{"compound": "B32 lithium aluminide", "method": "GGA-PBE", "cell volume V (Z = 8) [Å³]": 256.0}
{"compound": "TaMoAu2", "space_group": "Cmmm", "method": "r²SCAN", "cell volume V (Z = 2) [Å³]": 134.0, "volume per atom [Å³]": 16.75}
{"compound": "Cd3La", "space_group": "P6_3/mmc", "method": "GGA-PBEsol", "cell volume V (Z = 2) [Å³]": 199.1}
{"compound": "NaLiLu2O4", "space_group": "P2/c", "method": "HSE", "cell volume V [Å³]": 198.4, "number of atoms in the cell": 16, "volume per atom [Å³]": 12.40}
{"compound": "cubic Ni2SnU", "method": "GGA-PBEsol", "cell volume V [Å³]": 259.5, "number of formula units Z": 4, "volume per atom [Å³]": 16.22}
{"compound": "C2MoV", "space_group": "R3m", "method": "SevenNet-0 (machine-learned potential)", "cell volume V (hexagonal axes) [Å³]": 118.1, "number of atoms in the cell": 12}
{"compound": "BiPd", "space_group": "Pm-3m", "method": "PET-MAD-S 1.6 (machine-learned potential)", "cell volume V [Å³]": 42.50, "number of atoms in the cell": 2, "volume per atom [Å³]": 21.25}
{"compound": "B2OS2", "space_group": "R3m", "method": "rev-vdW-DF2", "cell volume V (hexagonal axes, 15 atoms) [Å³]": 193.8}
{"compound": "Pb6S5", "space_group": "C2/m", "method": "PET-OMat-S (machine-learned potential)", "cell volume V (Z = 2) [Å³]": 620.4, "volume per atom [Å³]": 28.20}
{"compound": "Cs2ZrF6", "space_group": "Fm-3m", "method": "r²SCAN", "cell volume V (Z = 4) [Å³]": 788.4}
{"compound": "AgCl6Ta", "space_group": "R-3", "method": "r²SCAN", "cell volume V (hexagonal axes, 24 atoms) [Å³]": 603.4}
{"compound": "CuGaSn", "space_group": "F-43m", "method": "r²SCAN", "cell volume V [Å³]": 226.9, "number of formula units Z": 4, "volume per atom [Å³]": 18.91}
{"compound": "In3N", "space_group": "Pm-3m", "method": "HSE", "cell volume V (Z = 1) [Å³]": 106.0}
{"compound": "Al2NP", "space_group": "P3m1", "method": "PET-OMAD-S (machine-learned potential)", "cell volume V [Å³]": 59.85, "number of formula units Z": 1}
{"compound": "CaZn15S16", "space_group": "Pm", "method": "r²SCANh", "cell volume V [Å³]": 644.8, "number of atoms in the cell": 32}
{"compound": "Mn3Si", "space_group": "Fm-3m", "method": "GGA-PBE", "remark": "doubtful", "cell volume V [Å³]": 179.6, "number of atoms in the cell": 16}